DFT results

| formula | space group | system | method | remark | result | measured |
|---|---|---|---|---|---|---|
| Y5GaGe3 | Cm | - | r2SCAN+D3(BJ)-ATM | - | near-Fermi-level density of states (DOS, window half-width ≈ 0.4 eV) 0.631 states/eV per atom; mixing energy relative to Y5Ga4 and Y5Ge4 in the C2/m structure -19.48 meV atom⁻¹ | - |
| V2PdAuS4 | P-3m1 | Sn(V), substitution level 1/8 | r2SCAN meta-GGA | doubtful | near-Fermi-level density of states (DOS, window half-width ≈ 0.4 eV) 0.370 states/eV per atom; near-EF spin polarization 5.01 %; total magnetic moment per cell 1.336 μ_B; highest spin moment of any atom 1.208 μ_B | - |
| ScTiCu4GaAl | P4/mmm | - | AM05 | - | near-Fermi-level density of states (DOS, window half-width ≈ 0.4 eV) 0.324 states/eV per atom | - |
| PtTi | C2/m | - | HSE06 hybrid DFT | - | near-Fermi-level density of states (DOS, window half-width ≈ 0.4 eV) 0.741 states/eV per atom | - |
| Zr5Te4 | I4/m | Ti(Zr) (7-fold site), substitution level 1/15 | DFT (PBEsol) | - | near-Fermi-level density of states (DOS, window half-width ≈ 0.4 eV) 0.665 states/eV per atom | - |
| TaNb2MoW2 | C2/m | - | MS-B86bl | - | near-Fermi-level density of states (DOS, window half-width ≈ 0.4 eV) 0.718 states/eV per atom | - |
| CaTl3 | Pm-3m | - | r2SCAN+SOC | - | near-Fermi-level density of states (DOS, window half-width ≈ 0.4 eV) 0.487 states/eV per atom | - |
| Ca2Zn3Ga4Sn | P-4m2 | neutral C interstitial, 30-atom cell | HSEsol | - | near-Fermi-level density of states (DOS, window half-width ≈ 0.4 eV) 0.231 states/eV per atom | - |
| Ti2NbAl9 | C2/m | +3% biaxial strain in the (001) plane, other dimensions held | DFT (PBEsol) | - | near-Fermi-level density of states (DOS, window half-width ≈ 0.4 eV) 0.371 states/eV per atom; energy difference ΔE with respect to the unstrained lattice 22.99 meV atom⁻¹; mean biaxial stress (tension positive) 7.533 GPa | - |
| Sc3Fe8Ga | R3m | Pt(Fe) (site 2 of 4), x_Pt = 4.17% | r2SCAN meta-GGA | - | near-Fermi-level density of states (DOS, window half-width ≈ 0.4 eV) 0.660 states/eV per atom; near-EF spin polarization -25.33 %; total magnetic moment per cell 42.6 μ_B; highest spin moment of any atom 2.317 μ_B | - |
| Sr8InN4 | R-3m | - | r2SCAN meta-GGA | - | near-Fermi-level density of states (DOS, window half-width ≈ 0.4 eV) 0.408 states/eV per atom | - |
| MnPd | P4/mmm | -0.75% uniaxial strain parallel to [001] | rSCAN | - | near-Fermi-level density of states (DOS, window half-width ≈ 0.4 eV) 0.353 states/eV per atom; highest spin moment of any atom 4.023 μ_B | unstrained MnPd (CuAuI type, P4/mmm): ordered moment 4.4 μB (for Mn, 298 K, neutron diffraction) |
| Nb4Mo2Co7 | R3m | (0001)-plane biaxial strain: +2.4% | DFT (PBEsol) | - | near-Fermi-level density of states (DOS, window half-width ≈ 0.4 eV) 1.247 states/eV per atom; near-EF spin polarization -7.38 %; highest spin moment of any atom 1.184 μ_B; mean biaxial stress (tension positive) 10.17 GPa | - |
| Y4Bi3 | I-43d | neutral Bi(Y), 28-site supercell | HSE06 hybrid DFT | - | near-Fermi-level density of states (DOS, window half-width ≈ 0.4 eV) 0.713 states/eV per atom | - |
| Rh3Pd | P4/mmm | Ru(Rh) (next to 12 Rh), substitution level 1/24 | r2SCAN meta-GGA | - | near-Fermi-level density of states (DOS, window half-width ≈ 0.4 eV) 1.371 states/eV per atom | - |
| Ba5InAl5 | P-6m2 | Sn substituting for Al (4-fold site), 1 in 15 | DFT (PBEsol) | - | near-Fermi-level density of states (DOS, window half-width ≈ 0.4 eV) 0.652 states/eV per atom | - |
| CrV2C | Cmcm | - | revTPSS | - | near-Fermi-level density of states (DOS, window half-width ≈ 0.4 eV) 0.677 states/eV per atom | - |
| In3Sn | P4/mmm | neutral Vac(In) (site 1 of 2), 32-site supercell | DFT-LDA | doubtful | near-Fermi-level density of states (DOS, window half-width ≈ 0.4 eV) 0.469 states/eV per atom | - |
| YZnGe | P63/mmc | - | HSE06 hybrid DFT | - | near-Fermi-level density of states (DOS, window half-width ≈ 0.4 eV) 0.173 states/eV per atom | - |
| NiPtGe4 | P21212 | - | rMS-RPBEl | - | near-Fermi-level density of states (DOS, window half-width ≈ 0.4 eV) 0.368 states/eV per atom | - |
| Sc5HfN6 | C2/m | - | HSE06 hybrid DFT | - | near-Fermi-level density of states (DOS, window half-width ≈ 0.4 eV) 0.103 states/eV per atom | - |
| Hf2NiAl3 | P63/mmc | Mo(Hf), substitution level 1/12 | r2SCAN meta-GGA | - | near-Fermi-level density of states (DOS, window half-width ≈ 0.4 eV) 0.718 states/eV per atom | - |
| Sr2Rh4CuSb3 | P-4m2 | - | HISS | - | near-Fermi-level density of states (DOS, window half-width ≈ 0.4 eV) 0.462 states/eV per atom | - |
| Hf3Ni2Ge4 | C2/m | - | TM | - | near-Fermi-level density of states (DOS, window half-width ≈ 0.4 eV) 0.440 states/eV per atom | - |
| Ca2MgPd4Sb3 | P-4m2 | - | HSE06 hybrid DFT | - | near-Fermi-level density of states (DOS, window half-width ≈ 0.4 eV) 0.368 states/eV per atom | - |
| Ta4V2Si5 | C2/c | As(Si) (next to 3 Si, 5 Ta and 2 V), substitution level 1/20 | r2SCAN+SOC | - | near-Fermi-level density of states (DOS, window half-width ≈ 0.4 eV) 0.525 states/eV per atom | - |
| NbW2Al | I4/mmm | - | HSE06 hybrid DFT | - | near-Fermi-level density of states (DOS, window half-width ≈ 0.4 eV) 0.749 states/eV per atom | - |
| Co2PtNiAl4 | R-3m | neutral Co-on-Ni antisite, 32-atom cell | r2SCAN+rVV10 | - | near-Fermi-level density of states (DOS, window half-width ≈ 0.4 eV) 0.247 states/eV per atom; near-EF spin polarization 32.37 %; total magnetic moment per cell 9.412 μ_B; highest spin moment of any atom 1.199 μ_B | - |
| In3Al3P5Sb | P3m1 | -1.5% biaxial strain in the (10-10) plane | DFT (PBEsol) | - | near-Fermi-level density of states (DOS, window half-width ≈ 0.4 eV) 0.091 states/eV per atom; energy difference ΔE with respect to the unstrained lattice 3.892 meV atom⁻¹; mean biaxial stress (tension positive) -1.794 GPa | - |
| Sc4CN | C2/m | neutral B interstitial, 36-atom cell | DFT-LDA | - | near-Fermi-level density of states (DOS, window half-width ≈ 0.4 eV) 0.726 states/eV per atom | - |
| Zr8Co2N | C2/m | uniaxial strain ∥ [010]: +2.4%, transverse dimensions constant | r2SCAN meta-GGA | doubtful: the average over energy may be far from the value at the Fermi level itself, and can even change the other way | near-Fermi-level density of states (DOS, window half-width ≈ 0.4 eV) 0.915 states/eV per atom | - |
| Nb2Ni5Pd5 | Pmmm | - | r2SCAN meta-GGA | - | near-Fermi-level density of states (DOS, window half-width ≈ 0.4 eV) 0.794 states/eV per atom | - |